First-principles data

compound  symmetry  case  functional  spectral weight on magnetic ions normalised to the total at the poorer edge of the DMFT energy gap, assigned 0 if there is no gap or a broad band sets it [%]
NaCu2O4  I41/a  double counting: following, bands: r2scan, kelvin: 600  r2SCAN+DMFT at 600 K  0.00
Y3Fe4Ge2Si4  Cmmm  double counting: fixed, bands: r2scan, kelvin: 600  r2SCAN+DMFT at 600 K with a fixed double counting  0.00